First-principles data

formula & space group & theory & bulk elastic modulus [GPa] \\
\hline
Cu3O2 & R-3m, rhombohedral & r2SCAN & 56 \\
Rh2Ir3Pt3 & C222, orthorhombic & PBEsol & 328 \\
Ag2Mn3S6 & C2/m, monoclinic & r2SCAN & 49 \\
Cr6Se2S7 & Cc & r²SCAN+rVV10 & 93 \\
PdIn3Sn4 & I4/mmm, tetragonal & r²SCAN+rVV10 & 62 \\
Cu7Ag2 & I4/mmm, tetragonal & r2SCAN & 141 \\
Nb4Co2C & Fd-3m, cubic & r2SCAN & 216 \\
CsRb2K(TeO3)2 & P321, trigonal & r2SCAN & 23 \\
Cu2ZnCdV2O8 & C2/m, monoclinic & PBEsol & 132 \\
Na2CuSnCl6 & R3 & PBEsol & 34 \\
Ti2CrRuN4 & P-6m2 & PBEsol & 305 \\
BaIr2Al5 & Immm, orthorhombic & r2SCAN & 50 \\
Sr5Pt4 & Pnma, orthorhombic & r2SCAN & 41 \\
Ti2Cu2Zn & Cmmm, orthorhombic & r2SCAN & 133 \\
Ni5SnSb & P4/mmm & PET-OMat-S (machine-learned potential) & 145 \\
Ba2In2O5 & Ima2 & r2SCAN & 103 \\